DFT results

According to r²SCAN + SOC, pyrargyrite (Ag3SbS3) in R3c, rhombohedral has an intrinsic σ/τ along the a axis at 600 K of 0.00011 ×10¹⁸ per Ω m s, an intrinsic σ/τ along the a axis at 900 K of 0.0074 ×10¹⁸ per Ω m s, a σcc/τ at zero doping and T = 600 K of 8.8e-05 ×10¹⁸ per Ω m s and a σcc/τ at zero doping and T = 900 K of 0.0063 ×10¹⁸ per Ω m s.
At the r²SCAN + SOC level, NaCuTiS3 in Pnma, orthorhombic (remark: The undoped crystal's own electrons and holes change the coefficient by 10 μV/K or more up to 10¹⁸ per cm³ at 300 K, up to 10²⁰ at 600 K and up to 10²⁰ at 900 K, and the second set's often at heavier doping and lower temperature too. Those values hang on the gap, and on giving electrons and holes the same relaxation time. r2SCAN usually makes a gap too narrow. HSE06 gives these bands a gap of 0.96 eV) shows an intrinsic σ/τ along the a axis at 300 K of 0.0025 ×10¹⁸ per Ω m s, an intrinsic σ/τ along the a axis at 600 K of 0.056 ×10¹⁸ per Ω m s, an intrinsic σ/τ along the a axis at 900 K of 0.15 ×10¹⁸ per Ω m s, an intrinsic b-axis conductivity per unit relaxation time (σb/τ) at T = 300 K of 0.052 ×10¹⁸ per Ω m s, an intrinsic b-axis conductivity per unit relaxation time (σb/τ) at T = 600 K of 1.9 ×10¹⁸ per Ω m s and an intrinsic b-axis conductivity per unit relaxation time (σb/τ) at T = 900 K of 6.8 ×10¹⁸ per Ω m s.
At the HSE06 + SOC level, As2Se2S in R3m shows an intrinsic σ/τ along the a axis at 600 K of 0.0011 ×10¹⁸ per Ω m s, an intrinsic σ/τ along the a axis at 900 K of 0.050 ×10¹⁸ per Ω m s, a σcc/τ at zero doping and T = 600 K of 0.00039 ×10¹⁸ per Ω m s and a σcc/τ at zero doping and T = 900 K of 0.018 ×10¹⁸ per Ω m s.
At the HSE06 + SOC level, wurtzite-stannite Cu2HgSiS4 shows an intrinsic σ/τ along the a axis at 900 K of 0.00033 ×10¹⁸ per Ω m s, an intrinsic b-axis conductivity per unit relaxation time (σb/τ) at T = 900 K of 0.00015 ×10¹⁸ per Ω m s and a σcc/τ at zero doping and T = 900 K of 0.00024 ×10¹⁸ per Ω m s.
At the r²SCAN + SOC level, Ca6Ge2O in Fm-3m, cubic (remark: The undoped crystal's own electrons and holes change the coefficient by 10 μV/K or more up to 10¹⁹ per cm³ at 600 K and up to 10²⁰ at 900 K, and the second set's often at heavier doping and lower temperature too. Those values, of which some even have their sign reversed, hang on the gap, and on giving electrons and holes the same relaxation time. r2SCAN usually makes a gap too narrow. HSE06 gives these bands a gap of 0.79 eV) shows a σ/τ (undoped, 300 K) of 0.00022 ×10¹⁸ per Ω m s, a σ/τ (undoped, 600 K) of 0.11 ×10¹⁸ per Ω m s and a σ/τ (undoped, 900 K) of 0.93 ×10¹⁸ per Ω m s.
According to r²SCAN + SOC, Cu2ZnGeTe4 in I-42m, tetragonal (remark: The undoped crystal's own electrons and holes change the coefficient by 10 μV/K or more up to 10²⁰ per cm³ at 300 K, up to 10²⁰ at 600 K and up to 10²⁰ at 900 K, and the second set's often at heavier doping and lower temperature too. Those values, of which some even have their sign reversed, hang on the overlap, and on giving electrons and holes the same relaxation time. r2SCAN can close a real gap. HSE06 gives these bands a gap of 0.22 eV) has a σ/τ (undoped, 300 K) of 10 ×10¹⁸ per Ω m s, a σ/τ (undoped, 600 K) of 12 ×10¹⁸ per Ω m s and a σ/τ (undoped, 900 K) of 15 ×10¹⁸ per Ω m s.
At the HSE06 + SOC level, MgCd4Se5 in R3m shows an intrinsic σ/τ along the a axis at 900 K of 0.00017 ×10¹⁸ per Ω m s and a σcc/τ at zero doping and T = 900 K of 0.00013 ×10¹⁸ per Ω m s.
At the r²SCAN + SOC level, AgAuGa2Te4 in I-4, tetragonal (remark: The undoped crystal's own electrons and holes change the coefficient by 10 μV/K or more up to 10¹⁸ per cm³ at 300 K, up to 10¹⁹ at 600 K and up to 10¹⁹ at 900 K, and the second set's often at heavier doping and lower temperature too. Those values, of which some even have their sign reversed, hang on the gap, and on giving electrons and holes the same relaxation time. r2SCAN usually makes a gap too narrow. HSE06 gives these bands a gap of 0.58 eV) shows a σ/τ (undoped, 300 K) of 0.037 ×10¹⁸ per Ω m s, a σ/τ (undoped, 600 K) of 0.38 ×10¹⁸ per Ω m s and a σ/τ (undoped, 900 K) of 1.0 ×10¹⁸ per Ω m s.
At the HSE06 + SOC level, Sn4TeSe2S in P2/m shows a σ3/τ (undoped, 300 K) of 11 ×10¹⁸ per Ω m s, a σ3/τ (undoped, 600 K) of 13 ×10¹⁸ per Ω m s and a σ3/τ (undoped, 900 K) of 17 ×10¹⁸ per Ω m s.
According to r²SCAN + SOC, KNiIO6 in P312 (remark: The holes are so heavy that they may hop rather than move in bands, which the calculation assumes) has a σ/τ (undoped, 900 K) of 0.00022 ×10¹⁸ per Ω m s.
According to HSE06 + SOC, LaSc3S6 in P2_1/m, monoclinic has a largest principal value of the undoped σ/τ tensor at 900 K of 0.00071 ×10¹⁸ per Ω m s, an undoped conductivity-to-relaxation-time ratio in the second most conductive principal direction at 900 K of 0.00067 ×10¹⁸ per Ω m s and a σ3/τ (undoped, 900 K) of 0.00033 ×10¹⁸ per Ω m s.
According to HSE06 + SOC, ordered In0.5Al0.5Se in C2/c, monoclinic has a σ/τ (undoped, 300 K) of 2.7e-05 ×10¹⁸ per Ω m s, a σ/τ (undoped, 600 K) of 0.017 ×10¹⁸ per Ω m s and a σ/τ (undoped, 900 K) of 0.19 ×10¹⁸ per Ω m s.